DFT results

monoclinic ordered As0.5P1.5Bi (Cm, monoclinic) / rVV10 (remark: doubtful: the cell and its end members may not have kept one structure) / energy of mixing from AsP5 and AsBi5 in the Cm structure: 83.61 meV/atom